Mn4Co2Bi (space group Cmcm); r²SCAN with spin-orbit coupling, self-consistent; magnetic anisotropy constant K (r²SCAN, self-consistent): 0.32 MJ/m³; magnetocrystalline anisotropy energy (MAE) per magnetic atom from self-consistent r²SCAN calculations: 0.039 meV
ErPdSb (space group F-43m), holes; HSE06; thermopower at 600 K for a doping level of 1e+18 cm⁻³: 255 uV/K; thermopower at 600 K for a doping level of 1e+19 cm⁻³: 295 uV/K; thermopower at 600 K for a doping level of 1e+20 cm⁻³: 129 uV/K
BiGeSe<sub>2</sub>I (space group P6<sub>3</sub>mc); r²SCAN+D4; interlayer slip barrier per unit area: 1.08 meV/Å²
ordered Sr<sub>0.5</sub>Ca<sub>0.5</sub>S (space group R-3m), +2% equibiaxial strain in (10-10); HSE06+BSE; lowest direct exciton binding energy: 0.395 eV; photon energy of the first optically allowed exciton resonance: 3.655 eV; refractive index at λ = 589 nm from the Bethe–Salpeter equation: 2.349
magnesium tantalum selenide (MgTa<sub>4</sub>Se<sub>8</sub>) (space group P6<sub>3</sub>/mmc); r²SCAN; ε<sub>2</sub>^inter(0.5 eV): 11; ε<sub>2</sub>^inter(0.75 eV): 12; ε<sub>2</sub>^inter(1 eV): 2.2; ε<sub>2</sub>^inter(1.25 eV): 0.70; ε<sub>2</sub>^inter(1.5 eV): 0.75; ε<sub>2</sub>^inter(2 eV): 4.4
Cd4Zn2Al (space group I4/mmm); MACE-MPA-0 (machine-learned potential) (remark: doubtful: it relaxed to a cell whose proportions differ from the given one's by over 8%); modulus of rigidity (Hill average): 5.49 GPa; Young's modulus E in the Hill approximation: 15.79 GPa; elastic stiffness c11: 49.73 GPa; elastic stiffness c12: 44.53 GPa; elastic stiffness c13: 39.29 GPa; elastic stiffness c33: 43.03 GPa
Ca-Sc-Ti-Ir compound CaScTiIr<sub>2</sub> (space group I-4m2); r²SCAN; CIE 1976 lightness: 73; CIELAB a*: 0.00; CIELAB b*: 0.00; CIELAB chroma C*: 0.00
amorphous In15S85; r²SCAN+rVV10 (remark: a learned potential made the glass); density ρ: 2.806 g/cm^3; mean coordination number (MCN): 2.621; average distance between bonded atoms: 2.329 Å; formation energy per atom: -0.144 eV/atom